When Ba2O(SO4) (No. 12) is calculated with the RPA on formation and cohesion (on r²SCAN's orbitals), the cohesive energy in the random-phase approximation is 4.81 eV atom⁻¹ and the E_f (RPA) is -2.48 eV atom⁻¹.
When Ba2SeO5 (No. 107) is calculated with the RPA on formation and cohesion (on r²SCAN's orbitals), the cohesive energy in the random-phase approximation is 4.41 eV atom⁻¹.